Simulation summary

## Hf2Zr8MnSb5 in I422
DFT-r2SCAN results
cell volume V: 694.1 Å³
number of formula units Z: 2

## KMnP2S7 in C2
DFT-PBE results
cell volume V: 558.5 Å³
number of formula units Z: 2

## Ba2TlTaO6 in Fm-3m
DFT-r2SCAN results
cell volume V: 600.9 Å³
number of formula units Z: 4
volume per atom: 15.02 Å³

## KI2 in R-3m
DFT-PBEsol results
cell volume V (hexagonal axes): 972.9 Å³
number of formula units Z: 6

## C30H36Br2N2O4 in P-1
rVV10 results
remark: doubtful: the cell isn't fully relaxed
cell volume V: 678.2 Å³
number of atoms in the cell: 74
volume per atom: 9.165 Å³

## Mn3HgTe4 in Pm
DFT-r2SCAN results
remark: not the ground state
cell volume V (Z = 1): 264.2 Å³

## ScMo in P4/nmm
DFT-r2SCAN results
cell volume V (4 atoms): 78.20 Å³
volume per atom: 19.55 Å³

## FeRuIr6 in Cmmm
HISS results
remark: not the ground state; doubtful
cell volume V (Z = 2): 219.2 Å³

## LuSeF in Cmcm
PET-MAD-S 1.6 (machine-learned potential) results
cell volume V: 245.2 Å³
number of atoms in the cell: 12

## TiMoN in I-4m2
DFT-PBE results
cell volume V (Z = 4): 144.8 Å³

## Ba2TlNbO6 in Fm-3m
DFT-HSE06 results
cell volume V: 592.5 Å³
number of formula units Z: 4

## TiMoRuPt in Ama2
r²SCAN+SOC results
cell volume V (Z = 4): 240.8 Å³
volume per atom: 15.05 Å³

## Au3TaS2Te2 in Cmm2
DFT-r2SCAN results
cell volume V: 453.9 Å³
number of atoms in the cell: 16

## CsRbIn2O2 in Cm
r²SCAN+D3(BJ)-ATM results
cell volume V: 314.0 Å³
number of formula units Z: 2
volume per atom: 26.17 Å³

## BaCaZr2O6 in P4/mmm
DFT-PBE results
cell volume V: 148.1 Å³
number of formula units Z: 1

## Ir7Pt in Fm-3m
DFT-r2SCAN results
cell volume V (Z = 4): 458.2 Å³

## CuBeI3 in C2221
r²SCAN+rVV10 results
cell volume V: 593.0 Å³
number of formula units Z: 4

## Mo3N4 in Pbcn
DFT-r2SCAN results
cell volume V: 299.0 Å³
number of formula units Z: 4
volume per atom: 10.68 Å³

## cubic double perovskite Sr2NiMoO6
MACE-MPA-0 (machine-learned potential) results
cell volume V (Z = 4): 508.7 Å³
volume per atom: 12.72 Å³

## In5GaAlN7 in R3m
PET-MAD-S 1.6 (machine-learned potential) results
cell volume V (hexagonal axes): 483.2 Å³
number of atoms in the cell: 42

## NdGa2Al2 in I4/mmm
DFT-r2SCAN results
cell volume V: 196.0 Å³
number of atoms in the cell: 10

## AsF3 in Pnma
r²SCAN+rVV10 results
cell volume V: 244.6 Å³
number of atoms in the cell: 16

## Sr2HfZrO6 in I4/m
DFT-PBE results
cell volume V: 281.1 Å³
number of atoms in the cell: 20

## In2Ga3AlAs6 in Cm
DFT-PBEsol results
cell volume V (24 atoms): 586.3 Å³

## B2 GdRh
DFT-r2SCAN results
cell volume V: 40.96 Å³
number of atoms in the cell: 2
volume per atom: 20.48 Å³

## NbTi5C2N2 in C2
DFT-PBEsol results
cell volume V (Z = 2): 229.5 Å³

## TaNbRh4Al6 in I4/mmm
DFT-HSE06 results
cell volume V: 341.2 Å³
number of atoms in the cell: 24

## LaOs2Zn2C in P4/mmm
r²SCAN+rVV10 results
cell volume V (6 atoms): 94.62 Å³

## NbC in P63/mmc
MACE-MPA-0 (machine-learned potential) results
cell volume V (4 atoms): 52.88 Å³

## AgAuSe2 in C2/m
r²SCAN+SOC results
cell volume V (Z = 2): 186.2 Å³

## YPdAu4 in R3m
DFT-PBEsol results
cell volume V (hexagonal axes): 331.8 Å³
number of formula units Z: 3

## BaFeN3 in Pmc21
DFT-r2SCAN results
cell volume V (Z = 2): 172.2 Å³